First-principles data

hybrid DFT (HSE06) predicts that Y on Ge's site next to a vacancy of O in α-quartz GeO2 (P3121) (remark: a lower state of Y_Ge–v_O(+2) may be missing; shallow levels aren't counted) has a highest charge state in which the defect is stable of 2 e.
hybrid DFT (HSE06) predicts that Ga on Sn's site next to Na on Sn's site in alpha-SnO (P4/nmm) (remark: shallow levels aren't counted) has a highest charge state in which the defect is stable of 0 e and a q_min (most negative stable charge) of -2 e.
hybrid DFT (HSE06) gives a pair made of a carbon dopant on an oxygen site and a fluorine interstitial (C_O–Fᵢ) in c-indium(III) oxide (remark: C_O–F_i(+3) can rearrange into a lower defect; C_O–F_i(+3) may not be converged; shallow levels aren't counted) a highest charge state in which the defect is stable of 3 e.
hybrid DFT (HSE06) predicts that a pair made of a gallium dopant on a titanium site and a magnesium dopant on a titanium site (Ga_Ti–Mg_Ti) in rutile titania (remark: sensitive to the host's soft mode; the host may rearrange around Ga_Ti–Mg_Ti(+2); shallow levels aren't counted) has a highest charge state in which the defect is stable of 2 e.
hybrid DFT (HSE06) gives a pair made of a scandium dopant on an aluminum site and an yttrium dopant on an aluminum site (Sc_Al–Y_Al) in aluminum nitride (remark: shallow levels aren't counted) a highest charge state in which the defect is stable of 1 e and a q_min (most negative stable charge) of -1 e.
hybrid DFT (HSE06) gives B on Si's site next to F on O's site in alpha-quartz SiO2 (P3221) (remark: shallow levels aren't counted) a highest charge state in which the defect is stable of 0 e.
hybrid DFT (HSE06) predicts that a pair made of a substitutional indium impurity and a chromium interstitial (In_Si–Crᵢ) in silicon (remark: shallow levels aren't counted) has a highest charge state in which the defect is stable of 1 e and a q_min (most negative stable charge) of 0 e.
hybrid DFT (HSE06) predicts that a lanthanum dopant on a hafnium site (La_Hf) in hafnia (Pca2₁) (remark: the host may rearrange around La_Hf(+2); shallow levels aren't counted) has a highest charge state in which the defect is stable of 2 e.
hybrid DFT (HSE06) predicts that a pair made of a scandium dopant on a silicon site and an oxygen interstitial (Sc_Si–Oᵢ) in 4H-silicon carbide (P6₃mc) (remark: shallow levels aren't counted) has a highest charge state in which the defect is stable of 1 e and a q_min (most negative stable charge) of -3 e.